First-principles data

Compound; Space group; Case; Theory; Remark; Result
SrRh2B2; Fddd; (110) facet; DFT-r2SCAN; -; surface energy σ 1.4 J/m^2
Ca2CuZn2P3; P63/mmc; -; r2SCAN + SOC; The undoped crystal's own electrons and holes change the coefficient by 10 μV/K or more up to 10¹⁹ per cm³ at 600 K and up to 10¹⁹ at 900 K, and the second set's often at heavier doping and lower temperature too. Those values hang on the gap, and on giving electrons and holes the same relaxation time. r2SCAN usually makes a gap too narrow. HSE06 gives these bands a gap of 0.88 eV; "thermoelectric power of the undoped crystal at 300 K with density-of-states scattering 537 uV/K; thermoelectric power of the undoped crystal at 600 K with density-of-states scattering 315 uV/K; thermoelectric power of the undoped crystal at 900 K with density-of-states scattering 250 uV/K"
cubic perovskite CsCaF3; Pm-3m; interstitial F; r2SCAN with HSE06 band edges; -; "ZPL of the conduction-band-to-defect transition (initial charge state 0) 6.53 eV; relaxation energy for electron capture in charge state 0 2.26 eV; ⟨ħω⟩ (e⁻ capture, initial q = 0) 62 meV; lower-bound Huang-Rhys factor for capture of an electron by the defect with charge 0 36.3; luminescence band maximum for radiative capture of an electron by the defect with charge 0 4.26 eV"
Ba2MgGa2P4; C2/m; -; DFT-r2SCAN; -; "Ba phonon band center 80 1/cm; Mg phonon band center 185 1/cm; Ga phonon band center 158 1/cm; P phonon band center 235 1/cm"
C16H15NO2S; P-1; -; r2SCAN+rVV10; -; "number of 2p electrons per carbon atom in filled states 2.8; VBM-referenced center of mass of the occupied C 2p partial DOS -4.56 eV; number of 1s electrons per hydrogen atom in filled states 0.7; VBM-referenced center of mass of the occupied H 1s partial DOS -4.86 eV; number of 2p electrons per oxygen atom in filled states 4.5; VBM-referenced center of mass of the occupied O 2p partial DOS -3.65 eV"
Ru2FeSi; Fm-3m; (110) surface, ending in Ru2FeSi over Ru2FeSi; DFT-r2SCAN; -; E_vac − E_F 4.7 eV
Al6As5Sb; P3m1; -; LAK; doubtful: it includes the strain energy of another functional's geometry; formation energy -0.5 eV atom⁻¹
Ba2InGa; Amm2; -; DFT-r2SCAN; -; "Im ε_inter at ħω = 3 eV 9.4; Im ε_inter at ħω = 5 eV 5.0"